FeSnS3 in Cc, monoclinic; r2SCAN; magnetization M: 0.00 μB/atom
Tl2AgCuTe4 in I-4; r2SCAN; magnetization M: 0.00 μB/atom
Sr3As2O2Te4 in C2, monoclinic; r2SCAN+rVV10; magnetization M: 0.00 μB/atom
Zr2Ru in I4/mmm, tetragonal; r2SCAN; magnetization M: 0.00 μB/atom
Al2PbAs2Se in R3m, rhombohedral; r2SCAN; magnetization M: 0.00 μB/atom
Li6Rh3Si in P-6m2, hexagonal; PBE; magnetization M: 0.00 μB/atom
SmCrO3 in Imma, orthorhombic; PBE (remark: 4f moments left out); magnetization M: 0.00 μB/atom
CaSb2Se2S2 in R-3m, rhombohedral; r2SCAN+rVV10; magnetization M: 0.00 μB/atom
RbCuHfSe3 in Cmcm; PBE; magnetization M: 0.00 μB/atom
BaPtSe2 in P4/mbm, tetragonal; r2SCAN; magnetization M: 0.00 μB/atom
CsAg in F-43m, cubic; PBE; magnetization M: 0.00 μB/atom
K2ZnOsO6 in Fm-3m, cubic; r2SCAN; magnetization M: 0.00 μB/atom
SrMgMnN2 in P-3m1, trigonal; r2SCAN; magnetization M: 0.00 μB/atom
cubic perovskite SrIrO3 in Pm-3m; r2SCAN; magnetization M: 0.00 μB/atom
Li2Ni3CuB3 in C222, orthorhombic; r2SCAN; magnetization M: 0.00 μB/atom
TlBiMo2O8 in Ima2, orthorhombic; r2SCAN; magnetization M: 0.00 μB/atom
LaIrSi2 in Cmcm, orthorhombic; r2SCAN; magnetization M: 0.00 μB/atom
CuBe3S4 in R3m, rhombohedral; r2SCAN+rVV10; magnetization M: 0.00 μB/atom
U4FeSi3 in I4/mcm, tetragonal; r2SCAN; magnetization M: 0.00 μB/atom
Zn2(HCO2)3(OH) in P1, triclinic; r2SCAN; magnetization M: 0.00 μB/atom
Mg3BeB5 in P-62m, hexagonal; PBE; magnetization M: 0.00 μB/atom
3R-Ta2CS2 in R-3m, rhombohedral; PBE; magnetization M: 0.00 μB/atom
UNCl in P4/nmm, tetragonal; r2SCAN; magnetization M: 0.00 μB/atom
BaZrSiO5 in C2/c, monoclinic; r2SCAN; magnetization M: 0.00 μB/atom
NaBeCrF5 in C2/c, monoclinic; r2SCAN+U; magnetization M: 0.00 μB/atom
YAlSb2O8 in P2/c, monoclinic; HSE06; magnetization M: 0.00 μB/atom
Ac2Pt2In in C2/c, monoclinic; r2SCAN; magnetization M: 0.00 μB/atom
Ti6Sn5 in P63/mmc; r2SCAN (remark: the magnetic order is undecided); magnetization M: 0.00 μB/atom
CaU2N4 in R-3m, rhombohedral; r2SCAN (remark: the magnetic order is undecided); magnetization M: 0.29 μB/atom
ZrFe2Ir5 in I4/mmm, tetragonal; r2SCAN; magnetization M: 0.00 μB/atom
RaTiO3 in Amm2; r2SCANh; magnetization M: 0.00 μB/atom
W3Ru4B3 in P6_3mc, hexagonal; r2SCAN; magnetization M: 0.00 μB/atom